{"formula": "Hf₅C₄O", "sg": "R3̄m, #166", "xc": "OFR2", "remark": "doubtful: it includes the strain energy of another functional's geometry", "formation energy [eV per atom]": -1.46}